Simulation summary

CaPtO3 (calcium platinum oxide) in Cmcm, temperature: 300, mass of: Pt, mass: 58.7; Boltzmann equation in PET-MAD, on a structure that the potential relaxed and DFT didn't, with Pt's mass set to 58.7; average lattice thermal conductivity at 300 K from the Boltzmann transport equation (machine-learned potential, mass of one element changed): 27.17 W/(m K); mean lattice thermal conductivity κl at 300 K from Boltzmann transport using an ML potential, with all elements monoisotopic and one assigned a different mass: 27.67 W/(m K); mean relative phonon linewidth at 300 K (BTE, machine-learning potential, one element's mass changed): 0.70 %; κC/(κP + κC) at T = 300 K (MLIP-based phonon BTE, mass substitution on one element): 1.01 %; MLP-BTE ratio of four-phonon to total scattering for heat-conducting modes at T = 300 K, with the mass of one atomic species altered: 6.0 %; phonon MFP at 50% κL accumulation at 300 K from the MLIP-based BTE with the atomic mass of one element modified: 30.8 nm
La2Ti2SiO9 in C2/m, N on O's site, site 4i at 0.47 0 0.81; r2SCAN with HSE06 band edges; (+3/+2) thermodynamic transition level above the valence band edge: 1.43 eV; (+3/+2) thermodynamic transition level below the conduction band edge: 2.82 eV
Ag2Hf3OF12 in R-3m; DFT-r2SCAN; B/G ratio: 2.16; longitudinal wave speed cL: 4.32 km/s; transverse sound velocity: 2.31 km/s; average speed of sound: 2.58 km/s; Debye characteristic temperature: 331 K; κph,min: 0.92 W/(m K)
zinc-blende boron monoarsenide, diffusion of interstitial Co, q=0, unpaired electrons: 1; DFT-r2SCAN (remark: this method missed its lab check); 3D migration barrier: 1.44 eV
GaAlS3 (gallium aluminum sulfide) in Cc; DFT-r2SCAN; highest electromechanical coupling k² in the thickness-shear mode: 1.4 %; maximum effective transverse piezoelectric coefficient e31,f: 0.27 C/m2; maximum piezoelectric energy-harvesting figure of merit (FOM): 0.77 GPa
AcVGe3 (actinium vanadium germanide) in P63/mmc, double counting: fixed, bands: r2scan, kelvin: 600; r2SCAN+DMFT at 600 K with a fixed double counting, paramagnetic; Eg (DMFT, paramagnetic): 0.0 eV; effective mass enhancement from dynamical mean-field theory: 1.25; DMFT Sommerfeld coefficient per mole of formula units: 5.9 mJ/(mol K²); largest long-lived local moment of the paramagnet along a single axis from dynamical mean-field theory: 0.32 μ_B; highest DMFT-calculated instantaneous local moment along the quantization axis: 1.89 μ_B
MgPd2In in P4/mmm; DFT-r2SCAN; imaginary part of the interband dielectric function at 0.5 eV: 8.0; imaginary part of the interband dielectric function at 0.75 eV: 8.6; imaginary part of the interband dielectric function at 1 eV: 6.0; imaginary part of the interband dielectric function at 1.25 eV: 3.6; imaginary part of the interband dielectric function at 1.5 eV: 2.6; imaginary part of the interband dielectric function at 2 eV: 4.3
Rb4MoF10 (rubidium molybdenum fluoride) in Cm; DFT-HSE06; calculated energy band gap: 2.57 eV